DFT results

At the r2SCAN level, CoSn2 (space group I4/mcm) shows a unscreened plasma energy of free electrons of 3.73 eV, a lowest plasmon of 15.48 eV, a sunlight absorbed by an opaque piece of 43 %, a daylight through a 10 nm film of 21 %, a width of hyperbolic range of 0.00 eV and a mean interband ε2 from 800 to 2500 nm of 39.